Simulation summary

ScInN₂ (space group P3m1, No. 156); DFT (PBE); unit cell volume (4 atoms) 61.11 Å³